SrMnP2 (P4/nmm) / GGA-PBEsol (remark: not the ground state) / unit cell volume (8 atoms): 149.3 Å³ / volume per atom: 18.66 Å³
VRh (Cmmm) / r²SCAN / unit cell volume: 107.4 Å³ / number of formula units Z: 4
Ti₇Nb(CO₃)₁₆ (P-1) / r²SCAN / unit cell volume (Z = 1): 853.9 Å³
LiB₂O₂N (I-4m2) / r²SCAN / unit cell volume: 80.04 Å³ / number of formula units Z: 2 / volume per atom: 6.670 Å³
Ti₂Nb₄SnTe (Pmmm) / r2SCAN+rVV10 / unit cell volume (Z = 1): 144.6 Å³
BiSb₃SeTe₅ (Cm) / PBE+D3(BJ) / unit cell volume: 622.0 Å³ / number of formula units Z: 2 / volume per atom: 31.10 Å³
Ca2MgS3 (Cc) / r²SCAN / unit cell volume: 670.8 Å³ / number of atoms in the cell: 24
Sc2Co3Ga (R-3m) / r²SCAN / unit cell volume (hexagonal axes): 249.9 Å³ / number of formula units Z: 3
Ga4AsP3 (P-43m) / MACE-MPA-0 (machine-learned potential) / unit cell volume: 172.3 Å³ / number of formula units Z: 1
Cs2Mn7As4Te2 (Pmm2) / r2SCAN+rVV10 / unit cell volume (15 atoms): 386.7 Å³
CdHfF₆ (Fm-3m) / GGA-PBEsol / unit cell volume: 599.6 Å³ / number of formula units Z: 4
Y₂Pt₂Bi (P4/mbm) / GGA-PBE / unit cell volume (Z = 2): 231.3 Å³ / volume per atom: 23.13 Å³